{"compound": "ζ-Zn13Cr", "method": "PBEsol", "volume of the unit cell [Å³]": 397.5, "number of atoms in the cell": 28}
{"compound": "TlNaCs2Br6", "space_group": "Fm-3m", "method": "r2SCAN+rVV10", "volume of the unit cell [Å³]": 1389, "number of atoms in the cell": 40, "volume per atom [Å³]": 34.73}
{"compound": "LuCaS2", "space_group": "P4/mmm", "method": "PET-MAD-S 1.6 (machine-learned potential)", "volume of the unit cell (Z = 1) [Å³]": 83.82, "volume per atom [Å³]": 20.95}
{"compound": "Fe5Mn5Si6", "space_group": "Amm2", "method": "r2SCAN", "volume of the unit cell [Å³]": 384.6, "number of formula units Z": 2}
{"compound": "Ti3N2S3", "space_group": "Cmcm", "method": "HSE06", "volume of the unit cell (32 atoms) [Å³]": 725.4, "volume per atom [Å³]": 22.67}
{"compound": "AlBN2", "space_group": "P-6m2", "method": "PBE+D3(BJ)", "volume of the unit cell (4 atoms) [Å³]": 48.64}
{"compound": "RuGe2", "space_group": "Fm-3m", "method": "PBEsol", "volume of the unit cell (Z = 4) [Å³]": 201.4}
{"compound": "NbMoN2", "space_group": "P3m1", "method": "SevenNet-l3i5 (machine-learned potential)", "volume of the unit cell (8 atoms) [Å³]": 85.54}
{"compound": "MgBi2Te4", "space_group": "R-3m", "method": "HSE06+D3", "volume of the unit cell (hexagonal axes) [Å³]": 634.6, "number of atoms in the cell": 21}
{"compound": "Rb2CsAsO4", "space_group": "I-42m", "method": "HSE06", "volume of the unit cell [Å³]": 359.0, "number of atoms in the cell": 16}
{"compound": "beta-Y2Si2O7", "space_group": "C2/m", "method": "PBEsol", "volume of the unit cell (Z = 2) [Å³]": 285.1}
{"compound": "Ti2Hf2C3", "space_group": "C2/m", "method": "r2SCAN", "volume of the unit cell (Z = 2) [Å³]": 182.7}